Simulation summary

When V2PtS4Se2 (C2/m) is calculated with rVV10, the mean atomic volume is 19.6 Å³ per atom.
We ran r2SCAN+rVV10 on HfSBr (Pmmn, No. 59) and found that its mean atomic volume is 23.5 Å³ per atom.